With r²SCAN, we obtain for monoclinic GeNb2O6 (Cc) (temperature: 600 K) a frequency ω at which the normalized cumulative κ_L of 100 nm grains reaches 50% of 64 cm-1 and a frequency ω at which the normalized cumulative κ_L of 100 nm grains reaches 90% of 318 cm-1.
With r²SCAN, we obtain for LiNbO3-type MgO3Ti (temperature: 300 K) a frequency ω at which the normalized cumulative κ_L of 100 nm grains reaches 50% of 144 cm-1 and a frequency ω at which the normalized cumulative κ_L of 100 nm grains reaches 90% of 318 cm-1.
Calculations on rhombohedral O2RbYb (R-3m) (temperature: 600 K) with r²SCAN yield a frequency ω at which the normalized cumulative κ_L of 100 nm grains reaches 50% of 90 cm-1 and a frequency ω at which the normalized cumulative κ_L of 100 nm grains reaches 90% of 166 cm-1.
With r²SCAN, we obtain for monoclinic Ca2HfO6Ti (P2_1/c) (temperature: 600 K) a frequency ω at which the normalized cumulative κ_L of 100 nm grains reaches 50% of 83 cm-1 and a frequency ω at which the normalized cumulative κ_L of 100 nm grains reaches 90% of 311 cm-1.
Calculations on rhombohedral CaS8SrY4 (R3m) (temperature: 600 K) with r²SCAN+rVV10 yield a frequency ω at which the normalized cumulative κ_L of 100 nm grains reaches 50% of 46 cm-1 and a frequency ω at which the normalized cumulative κ_L of 100 nm grains reaches 90% of 136 cm-1.
With r²SCAN+rVV10, we obtain for monoclinic GePtSe4 (C2/m) (temperature: 600 K) a frequency ω at which the normalized cumulative κ_L of 100 nm grains reaches 50% of 67 cm-1 and a frequency ω at which the normalized cumulative κ_L of 100 nm grains reaches 90% of 127 cm-1.
Calculations on rhombohedral CdMgS2 (R-3m) (temperature: 300 K) with r²SCAN yield a frequency ω at which the normalized cumulative κ_L of 100 nm grains reaches 50% of 106 cm-1 and a frequency ω at which the normalized cumulative κ_L of 100 nm grains reaches 90% of 228 cm-1.
With r²SCAN+rVV10, we obtain for Ba2ZnSi2S7 (C2/c) (at 300 K) a frequency ω at which the normalized cumulative κ_L of 100 nm grains reaches 50% of 39 cm-1 and a frequency ω at which the normalized cumulative κ_L of 100 nm grains reaches 90% of 124 cm-1.
With r²SCAN+rVV10, we obtain for trigonal Ge2Se3Sn (P3m1) (temperature: 300 K) a frequency ω at which the normalized cumulative κ_L of 100 nm grains reaches 50% of 58 cm-1 and a frequency ω at which the normalized cumulative κ_L of 100 nm grains reaches 90% of 135 cm-1.